ZrNb2MoS8 (P3m1) / r2SCAN meta-GGA (remark: another spin order may be lower) / magnetic moment 1.59 μB/formula unit
Ti-Co-Ga compound TiCoGa5 (Cmmm, No. 65) / r2SCAN meta-GGA (remark: the magnetic order is undecided) / magnetic moment 1.24 μB per formula unit